DFT results

* Ga₂Sc₃InN₆ in P1: HSE06 volume of the conventional unit cell (12 atoms) 162.6 Å³
* CeCm3N4 in Cmmm: r2SCAN volume of the unit cell 256.5 Å³, number of atoms in the cell 16